r2SCAN predicts that the (120) wurtz-stannite Cu2FeSiS4 surface (top layer CuS, then SiS and CuS, from the bulk band edges) has a surface electron affinity χ of 4.4 eV.
HSE06 predicts that the (001) surface of CaNiP2O7 in P-1 (ending in 2 O over O, from the bulk band edges) has a surface electron affinity χ of 2.9 eV.